{"compound": "Ag3TaS4", "space_group": "P-43m", "method": "r2SCAN+rVV10", "heat of formation [eV/atom]": -0.52}